Computed values

Crystal	Space group	System	Method	Remark	HSE06 limiting barrier height for carriers from cubic SiC at the most stable facet [eV]
trigonal SrGeTeO6	#149	(0001) facet	band alignment (HSE06, as a correction to r2SCAN)	about 2.3 eV more on a face of like energy	-0.94